First-principles data

1. trigonal Au₆KCs₃S₅ (space group P31m): HSE06 calculated Eg^dir 3.09 eV, calculated Eg^SOC 2.96 eV, calculated spin-orbit-corrected direct band-gap energy 3.00 eV
2. MnScAlS4 (space group Imma): r2SCAN DOS effective mass md* of the conduction band 0.54 m₀, conduction band effective density of states Nc at 300 K 9.8e+18 cm^-3, energy distance to the next-lowest conduction band with the same spin orientation 0.40 eV, mh 0.88 m₀, hole DOS effective mass 1.4 m₀, effective density of states for holes at T = 300 K 4.4e+19 cm^-3
3. monoclinic BiNa₃O₄ (space group P2/c): r2SCAN bulk modulus B0 69 GPa
4. CrVO4-type InPO₄: PBEsol (remark: without LO-TO splitting) highest phonon wavenumber at q = 0 (without LO–TO splitting) 1127 1/cm